DFT results

glassy Fe78Co9B13 (at.%) | r2SCAN (remark: a learned potential made the glass; some cells are partly ordered) | phonon entropy at 300 K 3.21 k_B per atom | zero-point vibrational energy (ZPVE) 44.6 meV/atom
Ni5Si3 (#15) | r2SCAN | E_above_hull 27 meV/atom | cohesive energy (E_coh) 5.15 eV per atom | electronic density of states at the Fermi level N(EF) 0.49 per eV per atom | γ_band 9.12 mJ/(mol K²) | ρ 7.02 g/cm³
Ni3Pd3InSn (Pm), +1% biaxial strain in the (010) plane | PBEsol+DMFT | Sommerfeld parameter γ 13.568 mJ/(mol K²)
half-Heusler LiMgSb (#216) | PBEsol | lowest zone-center optical phonon frequency (negative if imaginary) 219.2 cm^-1 | directionally averaged linear coefficient of thermal expansion (CTE) at 300 K 15.75 ×10⁻⁶ K⁻¹ | Grüneisen constant γ at 300 K 1.163 | constant-pressure heat capacity at 300 K 69.96 J/(mol K) | entropy (298.15 K) 93.42 J/(mol K)
ordered GeTe0.5Se0.5 (#6) | PBEsol | constant-pressure heat capacity at 300 K 49.26 J/(mol K) | entropy (298.15 K) 85.96 J/(mol K)
Ru4Ga3Ge (#47) | r2SCAN | E_above_hull 2 meV/atom | cohesive energy (E_coh) 5.01 eV per atom | electronic density of states at the Fermi level N(EF) 0.77 per eV per atom | γ_band 14.64 mJ/(mol K²) | ρ 10.55 g/cm³
FePt6Cu5 (#71) | r2SCAN | E_above_hull 9 meV/atom | cohesive energy (E_coh) 5.07 eV per atom | electronic density of states at the Fermi level N(EF) 0.44 per eV per atom | γ_band 12.6 mJ/(mol K²) | ρ 15.77 g/cm³ | formation energy per atom including spin-orbit coupling -0.206 eV per atom
YTiB4 (#47) | PBEsol+DMFT | Sommerfeld parameter γ 3.774 mJ/(mol K²)